Simulation summary

compound; symmetry; functional; result
MoTe2O7; P21/c, monoclinic; r2SCAN; "dNN(Mo–O) 1.71 Å; dNN(Te–O) 1.87 Å"
Pt2SnSe3; P-3m1, trigonal; r2SCAN; "dNN(Pt–Se) 2.49 Å; dNN(Pt–Sn) 2.79 Å"
Ca3Mg7Pd4; C2/m, monoclinic; r2SCAN; "dNN(Mg–Pd) 2.66 Å; dNN(Ca–Pd) 3.05 Å"
MgTiCoRh; F-43m, cubic; r2SCAN; "dNN(Mg–Co) 2.62 Å; dNN(Mg–Rh) 2.62 Å; dNN(Ti–Co) 2.62 Å"
brezinaite (Cr3S4); C2/m, monoclinic; r2SCAN; dNN(Cr–S) 2.37 Å
Cs5I4F; I4; r2SCAN+rVV10; "dNN(Cs–F) 2.83 Å; dNN(Cs–I) 3.69 Å"
TlAcTe2; R-3m, rhombohedral; r2SCAN+rVV10; "dNN(Ac–Te) 3.33 Å; dNN(Tl–Te) 3.50 Å"
Na2Si2O5 (sodium disilicate); P21/c, monoclinic; r2SCAN; "dNN(Si–O) 1.58 Å; dNN(Na–O) 2.32 Å"
Tl-2212 (Tl-2212); -; r2SCAN; "dNN(Cu–O) 1.95 Å; dNN(Tl–O) 2.09 Å; dNN(Ca–O) 2.49 Å; dNN(Ba–O) 2.74 Å"
BaPd6Al12; R-3m, rhombohedral; r2SCAN; "dNN(Pd–Al) 2.51 Å; dNN(Ba–Al) 3.36 Å"
CaBe2Ge2; P4/nmm; r2SCAN; "dNN(Be–Ge) 2.29 Å; dNN(Ca–Ge) 3.05 Å"
Y3Ga5S12; Ia-3d, cubic; r2SCAN; "dNN(Ga–S) 2.27 Å; dNN(Y–S) 2.86 Å"